DFT results

compound, space group, method, result
RhNaTeO6, P-31c, r2SCAN+SOC, magnetocrystalline anisotropy energy per unit volume -3.98 MJ/m³; magnetocrystalline energy -2.9 meV per magnetic atom; spin magnetization μ₀M 0.20 T
CrNi2Ir, Pmm2, r2SCAN+SOC, magnetocrystalline anisotropy energy per unit volume 6.67 MJ/m³; magnetocrystalline energy 2.0 meV per magnetic atom
Ga3MnSc4, R-3m, r2SCAN+SOC, magnetocrystalline anisotropy energy per unit volume -0.095 MJ/m³; magnetocrystalline energy -0.090 meV per magnetic atom; spin magnetization μ₀M 0.23 T
PtCr2VN, P4/mmm, r2SCAN+SOC, magnetocrystalline anisotropy energy per unit volume -4.69 MJ/m³; magnetocrystalline energy -0.88 meV per magnetic atom
CoFeGe4, I4/mcm, r2SCAN+SOC, magnetocrystalline anisotropy energy per unit volume 1.02 MJ/m³; magnetocrystalline energy 0.55 meV per magnetic atom
AlZnNi6, P4/mmm, r2SCAN+SOC, magnetocrystalline anisotropy energy per unit volume 0.028 MJ/m³; magnetocrystalline energy 0.0026 meV per magnetic atom; spin magnetization μ₀M 0.31 T
Cu3Mn, I4/mmm, r2SCAN+SOC, magnetocrystalline anisotropy energy per unit volume -0.34 MJ/m³; magnetocrystalline energy -0.10 meV per magnetic atom; spin magnetization μ₀M 0.97 T
PtMn2Se6, C2/m, r2SCAN+SOC, magnetocrystalline anisotropy energy per unit volume 0.25 MJ/m³; magnetocrystalline energy 0.16 meV per magnetic atom
FeCo3N4, I-42m, r2SCAN+SOC, magnetocrystalline anisotropy energy per unit volume -1.86 MJ/m³; magnetocrystalline energy -0.30 meV per magnetic atom; spin magnetization μ₀M 0.20 T
CuIrFe2, Cmmm, r2SCAN+SOC, magnetocrystalline anisotropy energy per unit volume 1.43 MJ/m³; magnetocrystalline energy 0.23 meV per magnetic atom
V12Co, R-3m, r2SCAN+SOC, magnetocrystalline anisotropy energy per unit volume -0.29 MJ/m³; magnetocrystalline energy -0.063 meV per magnetic atom
RuPd4Pt5, P4/mmm, r2SCAN+SOC, magnetocrystalline anisotropy energy per unit volume 0.65 MJ/m³; magnetocrystalline energy 0.12 meV per magnetic atom